crystal & space group & theory & CIE 1976 a,b chroma & L* value & red–green coordinate a* & b* & solar absorptance α$_s$ (flat surface) [%] & visible light transmission (VLT) at 10 nm film thickness [%] \\
\hline
Sc$_4$Co$_7$Ge$_6$ & Im-3m, cubic & r²SCAN+rVV10 & 5 & 79 & 1 & 5 & 45 & 19 \\